compound; symmetry; method; remark; total spin moment per formula unit [μB]
rock-salt ZrC; Fm-3m; r2SCAN+rVV10; -; 0.00
B3 Ca4 N6 Na1; Im-3m, No. 229; DFT (r2SCAN); -; 0.00
Co1 Ni1 Sc1; P3m1, No. 156; DFT (r2SCAN); the magnetic order is undecided; 1.33
N1 Nb2 Zn1; P6_3/mmc, No. 194; DFT (PBEsol); -; 0.00
BaCaCoN2; C2/m; DFT (r2SCAN); -; 0.00
Ge2 Pt1; Fm-3m, No. 225; DFT (r2SCAN); -; 0.00
O4 V1 W1; Cmmm, No. 65; r2SCAN+U; -; 3.0
Cs2NaMoBr6; Fm-3m; r2SCAN+rVV10; the magnetic order is undecided; 0.00
Al4 Co1 Nb2; Cm, No. 8; DFT (PBEsol); -; 0.4
Cr1 Mn2 Sn1; Fm-3m, No. 225; DFT (PBE); doubtful; 0.00
As2 Hg1 O6; P-31m, No. 162; r2SCANh; -; 0.00
Hf1 K2 O3; P6_3/mcm, No. 193; DFT (r2SCAN); -; 0.00
1T-CrTe2; P-3m1; RPBE; in its own antiferromagnetic order; 0.00
Nb3Fe8Ga; P3m1; DFT (PBE); -; 9.65
Ba1 O7 U2; I4_1/amd, No. 141; r2SCAN+U; -; 0.00
Ba1 F6 Hf1; R-3, No. 148; hybrid DFT (HSE06); -; 0.00
Al1 Ga1 Ge2 Si4 Te2; R3m, No. 160; r2SCANh; -; 0.00
Fe1 Ni2; Cmmm, No. 65; AM05; -; 3.97
P64 Ta1 V15; C2, No. 5; DFT (r2SCAN); -; 0.13
Cd3 F12 Na1 Rb4; Im-3m, No. 229; DFT (r2SCAN); -; 1.0
Gd1 Pd3; Pm-3m, No. 221; r2SCAN+D3; in its own antiferromagnetic order; 0.00
Al1 Nb10 O40 Re1 Sr8 Tl4; P4/m, No. 83; r2SCANh; -; 0.00
Sb3 Se2 Te2; C2/m, No. 12; r2SCAN+rVV10; -; 0.00
InI; Fm-3m; hybrid DFT (HSE06); -; 0.00
Cr1 Mo1 N6 Ti4; C2/m, No. 12; DFT (r2SCAN); another spin order may be lower; 2.20
Al1 K1 O8 V3; Cm, No. 8; r2SCAN+U; the magnetic order is undecided; 3.00
Rb3NaPb2F9; P-3m1; DFT (r2SCAN); -; 0.00
Cs2YSb2; Immm; DFT (r2SCAN); -; 0.00
TiVO4; P21/m; DFT (PBE); -; 1.00
Co3 Fe1; P-6m2, No. 187; DFT (r2SCAN); -; 8.02
As2 Th1 Y1; I4_1/amd, No. 141; r2SCAN+rVV10; -; 0.00
Ag3 Al4; R-3m, No. 166; DFT (LDA); -; 0.00